DFT results

[HSE06 hybrid DFT] Ca7Bi2TeI6 [No. 162]: unit cell volume = 618.6 Å³, number of formula units Z = 1
[DFT (PBEsol)] Hf4Ta2TlB8Bi [No. 44]: unit cell volume = 423.0 Å³, number of atoms in the cell = 32
[r2SCAN+U+rVV10] Rb2Mo2OBr6 [No. 139]: unit cell volume (22 atoms) = 692.6 Å³
[r2SCAN+D3(BJ)] Ge2Bi2TeSe5 [Cm]: unit cell volume = 582.3 Å³, number of atoms in the cell = 20